Computed values

TiMoSi (Fmmm) by HSE06 → unit-cell volume 350.4 Å³, number of formula units Z 8